First-principles data

| formula | case | functional | superconducting temperature by isotropic Eliashberg theory in r2SCAN, with any correction for spin-orbit coupling [K] |
|---|---|---|---|
| NaCl-type ScS | spin-orbit: if heavy | isotropic Eliashberg theory in r2SCAN | 8.5 |